Ge₄SnSSe₄ in R3m, uniaxial [1-100] strain of +2.25% by DFT-r2SCAN -> calculated smallest direct gap 0.518 eV
KYP₂S₆ in P-1 by DFT-r2SCAN -> elastic constant (C45) -0.6 GPa, elastic constant (C46) -0.6 GPa, elastic constant (C56) -3.6 GPa
BaSrZn₅ in Pnma by DFT-r2SCAN -> states at the Fermi level 0.41 per eV per atom
Zn₃MnS₄ in P-43m by DFT-r2SCAN -> elastic constant (C11) 97.8 GPa, elastic constant (C12) 61.5 GPa, elastic constant (C44) 41.2 GPa
Gd3NiAlS7 in P63 by DFT-r2SCAN (remark: without LO-TO splitting) -> highest zone-center phonon frequency 483 cm-1
Ag₈In₂Ga₃ in P2/m by DFT-r2SCAN -> resistivity times mean free path along worst axis 17.9 ×10⁻¹⁶ Ω m²
SnMo₆Te₆ in C2/m by r2SCAN+rVV10 -> field gradient Vzz (Sn) -8.90 ×10²¹ V/m², field gradient's asymmetry (Sn) 0.24
BaYAuSe₃ in Cmcm, conduction-band electrons by r2SCAN+SOC -> Seebeck coefficient at 900 K (doping 1e+18 per cm³) -659 μV/K, Seebeck coefficient at 900 K (doping 1e+19 per cm³) -461 μV/K, Seebeck coefficient at 900 K (doping 1e+20 per cm³) -267 μV/K, Seebeck coefficient at 900 K (doping 1e+21 per cm³) -97 μV/K